First-principles data

crystal & space group & system & functional & remark & result \\
\hline
monoclinic PdAu5 intermetallic & P2/m & - & PBEsol+DMFT & - & largest paramagnetic-state d-shell local moment at long times 0.012 μB; largest instantaneous d-shell magnetic moment 0.612 μB; quasiparticle mass enhancement 1.007 \\
orthorhombic MgNi5Al6 intermetallic & Cmmm & - & r2SCAN & - & interband part of Im ε(ω) at a photon energy of 0.5 eV 72; interband part of Im ε(ω) at a photon energy of 0.75 eV 27; interband part of Im ε(ω) at a photon energy of 1 eV 17; interband part of Im ε(ω) at a photon energy of 1.25 eV 9.4; interband part of Im ε(ω) at a photon energy of 1.5 eV 8.7; interband part of Im ε(ω) at a photon energy of 2 eV 17 \\
face-centered cubic Au (110)/cubic Rb2SnCl6 (110) stack & - & - & r2SCAN+rVV10 with HSE06 band edges & this method failed a lab check: a barrier's change between two metals on one substrate & n-type Schottky barrier 0.211 eV; p-type Schottky barrier 3.56 eV \\
monoclinic CeMo2SbO9 & C2/c & 121Sb Mössbauer spectrum & r2SCAN & - & Sb isomer shift relative to InSb -3.81 mm/s; Sb Mössbauer quadrupole coupling constant e²qQ 17.51 mm/s; electric field gradient (EFG) V_zz at antimony nuclei -39.9 ×10²¹ V/m²; electric field gradient asymmetry η at the antimony nucleus 0.06 \\